Computed values

* Ba2VSe4 (P21/m): r²SCAN+rVV10 magnetic moment 1.00 μB/formula unit
* Li4NaCs2SbTe2 (P4/nmm, tetragonal): HSE06+D3 magnetic moment 0.00 μB/formula unit
* InAg2BSe4 (I-4, tetragonal): r²SCAN magnetic moment 0.00 μB/formula unit
* CaFeO5As (P212121, orthorhombic): r²SCAN+U magnetic moment 0.00 μB/formula unit
* Hg4TeI2 (Fmm2, orthorhombic): rev-vdW-DF2 magnetic moment 0.00 μB/formula unit
* BiPbPt24Ni6 (P4/mmm, tetragonal): r²SCAN (remark: the magnetic order is undecided) magnetic moment 11.60 μB/formula unit
* PdCrV2 (Ama2, orthorhombic): SOGGA (remark: doubtful; another spin order may be lower) magnetic moment 0.62 μB/formula unit
* tetragonal double perovskite TaYBa2O6: r²SCAN magnetic moment 0.00 μB/formula unit
* Sr7Ag7CuCd(AsO4)8 (Cm): HSE06 magnetic moment 0.00 μB/formula unit
* NbNiYO5 (Pbam, orthorhombic): r²SCAN+U magnetic moment 0.00 μB/formula unit
* MnFe2Ni9 (P4/mmm): r²SCAN magnetic moment 16.00 μB/formula unit
* GaMg6O8 (Fm-3m, cubic): r²SCAN magnetic moment 1.00 μB/formula unit
* CuIrF8 (Imm2, orthorhombic): PBEsol (remark: another spin order may be lower) magnetic moment 2.0 μB/formula unit
* WO3 (P31m): r²SCAN magnetic moment 0.00 μB/formula unit
* In2(CN2)3 (R-3c): r²SCAN magnetic moment 0.00 μB/formula unit
* Au3Cu2Ca (P6/mmm, hexagonal): r²SCAN magnetic moment 0.00 μB/formula unit
* La2O (P4/mmm): r²SCAN magnetic moment 0.00 μB/formula unit
* GaCu3Rb2Te4 (C222, orthorhombic): HSEsol magnetic moment 0.00 μB/formula unit
* Sn2AuCs3 (R3, rhombohedral): r²SCAN magnetic moment 0.00 μB/formula unit
* RaF2 (P4/nmm): r²SCAN magnetic moment 0.00 μB/formula unit
* Co2ZrBa (P4/mmm, tetragonal): PBEsol+SOC (remark: another spin order may be lower) magnetic moment 1.00 μB/formula unit
* Al2Fe5 (R-3m, rhombohedral): PBEsol+SOC magnetic moment 10.04 μB/formula unit
* MnFeCrO4 (P4122): r²SCAN+U magnetic moment 3.00 μB/formula unit
* Au7Fe (Im-3m, cubic): revPBE (remark: another spin order may be lower) magnetic moment 3.24 μB/formula unit
* V2AuAgO6 (Cmcm, orthorhombic): r²SCAN+U magnetic moment 0.00 μB/formula unit
* Cu4Ru2Ba2As5 (I4/mmm, tetragonal): r²SCAN magnetic moment 0.00 μB/formula unit
* RbKTa2O6 (Fm-3m): PBEsol magnetic moment 0.00 μB/formula unit
* Ca26BaO27 (Fm-3m, cubic): r²SCAN0 magnetic moment 0.00 μB/formula unit
* Zr6IrPb (Pm-3): r²SCAN magnetic moment 0.00 μB/formula unit
* Sn2Cu2O5 (Pc, monoclinic): r²SCAN+rVV10 magnetic moment 0.00 μB/formula unit
* Cu7Ca2 (R-3m, rhombohedral): r²SCAN magnetic moment 0.00 μB/formula unit
* MoLiP2O7 (P21, monoclinic): r²SCAN+U (remark: the magnetic order is undecided) magnetic moment 3.00 μB/formula unit